Calculated properties

r2SCAN+rVV10 run on K3Ce2PuSe6 (C2/m, #12) finished: ΔHf = -1.96 eV atom⁻¹
r2SCAN+rVV10 run on Cs6Au2Br3Cl (C2/m, #12) finished: ΔHf = -1.46 eV atom⁻¹
PET-MAD-S 1.6 (machine-learned potential) run on NbMo3Se7Te (P3m1, #156) (remark: doubtful: it includes the strain energy of another functional's geometry) finished: ΔHf = -0.73 eV atom⁻¹
DFT-r2SCAN run on Sc3Ru2Ga4 (C2/m) finished: ΔHf = -0.65 eV atom⁻¹
DFT-r2SCAN run on AgCu5Sn2 (Pmm2, #25) finished: ΔHf = 0.06 eV atom⁻¹
MACE-MPA-0 (machine-learned potential) run on MgAl2SiO6 (R-3, #148) finished: ΔHf = -2.93 eV atom⁻¹
DFT-r2SCAN run on La3O4At (P4/mmm) finished: ΔHf = -3.40 eV atom⁻¹
DFT-r2SCAN run on Gd6FeBi2 (P-62m, #189) finished: ΔHf = -0.55 eV atom⁻¹
rev-vdW-DF2 run on MgAgZn2Se4 (Ama2) (remark: doubtful: it includes the strain energy of another functional's geometry) finished: ΔHf = -0.59 eV atom⁻¹
optB88-vdW run on Zr2NiPt (Pmc21, #26) (remark: doubtful: it includes the strain energy of another functional's geometry) finished: ΔHf = -0.81 eV atom⁻¹
DFT-r2SCAN run on CsRbCd2P2 (P4mm, #99) finished: ΔHf = -0.46 eV atom⁻¹
DFT-r2SCAN run on ordered Mg0.5Hg0.5O (R-3m, #166) finished: ΔHf = -1.69 eV atom⁻¹
r2SCAN+rVV10 run on MnRhAsO (P4/nmm, #129) finished: ΔHf = -1.12 eV atom⁻¹
DFT-r2SCAN run on Li4PtGaO6 (C2, #5) finished: ΔHf = -1.74 eV atom⁻¹
DFT-r2SCAN run on Ni6InO8 (Fm-3m) finished: ΔHf = -1.19 eV atom⁻¹
DFT-r2SCAN run on ordered In0.75Al0.25N (Pmn21, #31) finished: ΔHf = -0.47 eV atom⁻¹